{"formula": "Y2Sc2Si2O", "sg": "#139", "xc": "r2SCAN meta-GGA", "unit cell volume (14 atoms) [Å³]": 273.8}
{"formula": "In2GaAlO6", "sg": "#8", "xc": "DFT (PBE)", "volume of the unit cell (20 atoms) [Å³]": 244.5, "volume per atom [Å³]": 12.23}
{"formula": "TaW2CN2", "sg": "#8", "xc": "HSE06 hybrid DFT", "cell volume [Å³]": 123.8, "number of formula units Z": 2}
{"formula": "HP-Bi2O3", "xc": "optB86b-vdW", "unit cell volume [Å³]": 313.2, "number of atoms in the cell": 20}
{"formula": "Sr2PdPtH8", "sg": "#12", "xc": "HSE12+SOC", "volume of the conventional unit cell (24 atoms) [Å³]": 297.7}
{"formula": "Ta2Al3Sn", "sg": "#69", "xc": "r2SCAN meta-GGA", "cell volume [Å³]": 520.9, "number of atoms in the cell": 24}
{"formula": "Mn2Ni2SiSb", "sg": "#122", "xc": "r2SCAN meta-GGA", "cell volume V [Å³]": 367.2, "number of formula units Z": 4}
{"formula": "Cd2HgS2Se", "sg": "#156", "xc": "Stillinger-Weber (force field)", "volume of the conventional unit cell (Z = 2) [Å³]": 310.2}